Calculated properties

A hydrogen monovacancy (V_H) in C16H16O5S [P-1, #2] (2i site at (0.14, 0.72, 0.47)) was studied in r2SCAN+rVV10 with HSE06 band edges (remark: From another starting structure this defect rearranged the whole cell, so a lower form exists, its energies are upper limits, and its levels may be wrong), where its N_unpaired (q = +1) equals 0.00, its N_unpaired (q = 0) equals 1 and its N_unpaired (q = -1) equals 0.00.
Nitrogen at the oxygen position (N_O) in PbSb2O6-type CaSb2O6 [P-31m, #162] was studied in r2SCAN with HSE06 band edges (remark: further charges may be stable), where its N_unpaired (q = 0) equals 1 and its N_unpaired (q = -1) equals 0.00.
Within r2SCAN with HSE06 band edges, aluminum at the zirconium position (Al_Zr) in Zr3O3N2 [Cm, #8] (2a (0.72, 0, 0.87)) (remark: further charges may be stable) is found to have a N_unpaired (q = 0) of 1 and a N_unpaired (q = -1) of 0.00.
Interstitial oxygen (O_i) in SrGa2O4 [P2_1/c, #14] was studied in r2SCAN with HSE06 band edges (remark: further charges may be stable), where its N_unpaired (q = +1) equals 1, its N_unpaired (q = 0) equals 0.00 and its N_unpaired (q = -2) equals 0.00.
Within r2SCAN with HSE06 band edges, vanadium at the hafnium position in Ba2Hf3O8 [C2/m, #12] (site multiplicity 4, Wyckoff letter h, frac. coords 0 0.26 0.5) is found to have a N_unpaired (q = +1) of 0.00, a N_unpaired (q = 0) of 1, a N_unpaired (q = -1) of 2 and a N_unpaired (q = -2) of 3.
Hydrogen at an interstitial site (H_i) in α-quartz GeO2 [P3_121, #152] was studied in r2SCAN with HSE06 band edges, where its N_unpaired (q = +1) equals 0.00, its N_unpaired (q = 0) equals 1 and its N_unpaired (q = -1) equals 0.00.
Within r2SCAN with HSE06 band edges, silicon at the nitrogen position (Si_N) in Sn2O(CN2) [Pccn, #56] is found to have a N_unpaired (q = +3) of 0.00, a N_unpaired (q = +2) of 1, a N_unpaired (q = +1) of 0.00 and a N_unpaired (q = -1) of 0.00.
A ruthenium monovacancy (V_Ru) in β-RuP4 (2i site at (0.06, 0.63, 0.33)) was studied in r2SCAN with HSE06 band edges (remark: further charges may be stable), where its N_unpaired (q = -1) equals 1 and its N_unpaired (q = -2) equals 0.00.